crystal	space group	theory	result
YCuSe₂	P2₁/c	r²SCAN	unit-cell volume 338.2 Å³; number of atoms in the cell 16; volume per atom 21.14 Å³
Na₂MgNiF₇	Imma	PBE+U	unit-cell volume 555.3 Å³; number of formula units Z 4
InGaS₂Se	Cmc2₁	r2SCAN+rVV10	unit-cell volume (Z = 4) 466.7 Å³
K2Cu(SeO3)2	C2/m	r2SCAN+U	unit-cell volume 332.0 Å³; number of atoms in the cell 22; volume per atom 15.09 Å³
ScYAlN3	P3m1	PET-MAD-S 1.6 (machine-learned potential)	unit-cell volume 68.18 Å³; number of formula units Z 1
MnFe₃Pd₃Ni	Pmm2	SevenNet-l3i5 (machine-learned potential)	unit-cell volume 104.7 Å³; number of formula units Z 1; volume per atom 13.09 Å³
TiO₂ (titanium(IV) oxide)	P4₂/nmc	r²SCAN	unit-cell volume 58.99 Å³; number of atoms in the cell 6
HfSe2S	P21/m	r2SCAN+rVV10	unit-cell volume 180.4 Å³; number of atoms in the cell 8
Y₂CuTe	R3m	HSE	unit-cell volume (hexagonal axes, Z = 3) 322.1 Å³; volume per atom 26.85 Å³
AgTi₇	Fm3̄m	r²SCAN	unit-cell volume (Z = 4) 552.5 Å³; volume per atom 17.27 Å³
ZrGa₆Al	Cmmm	r²SCAN	unit-cell volume 281.4 Å³; number of formula units Z 2
CuSnSi₃As₃	Cm	r²SCAN	unit-cell volume 357.6 Å³; number of formula units Z 2
HfTiN₂	P4/mmm	MACE-MPA-0 (machine-learned potential)	unit-cell volume 43.05 Å³; number of formula units Z 1
PdAu	Pm3̄m	WC	unit-cell volume (Z = 1) 31.86 Å³
Mg₂CuGaSe₄	Aem2	HSE	unit-cell volume (Z = 4) 780.5 Å³
LiAlS₂ (lithium aluminum disulfide)	I4̄2d	r²SCAN	unit-cell volume 316.6 Å³; number of atoms in the cell 16; volume per atom 19.79 Å³